Calculated properties

Task: estimate the r²SCAN result for orthorhombic SrB4S7 (Pmn21).
Answer: √⟨u_a²⟩ of Sr at 298 K 0.118 Å, root-mean-square displacement of strontium atoms along b at 298 K 0.112 Å, u_rms of Sr along c at 298 K 0.118 Å, √⟨u_a²⟩ of B at 298 K 0.077 Å, root-mean-square displacement of boron atoms along b at 298 K 0.077 Å and u_rms of B along c at 298 K 0.077 Å